First-principles data

Task: estimate the MS-PBEl result for PtCaSr2Ba [P4/mmm].
Answer: unit cell volume (Z = 1) 222.3 Å³

Task: estimate the DFT-HSE06 result for BeCO3 [R3].
Answer: unit cell volume (hexagonal axes, 15 atoms) 194.6 Å³

Q: What does DFT-PBE give for Bi5MnBa6 [Pmmn]?
A: The volume of the unit cell (24 atoms) is 1018 Å³.

Task: estimate the MACE-MPA-0 (machine-learned potential) result for FeMn2 [C2/m].
Answer: cell volume V 127.9 Å³ and number of formula units Z 4

Q: What does r²SCAN+rVV10 give for UH2I2 [P-3m1]?
A: The conventional cell volume (5 atoms) is 105.3 Å³.

Task: estimate the PET-MAD-S 1.6 (machine-learned potential) result for MnP-type PtSi.
Answer: unit-cell volume (Z = 4) 121.3 Å³

Task: estimate the DFT-r2SCAN result for Sn5Au6Pr3 [Pmmn].
Answer: unit cell volume (28 atoms) 652.4 Å³

Task: estimate the DFT-PBEsol result for MgCdS2 [Pna21].
Answer: unit cell volume 376.6 Å³ and number of formula units Z 4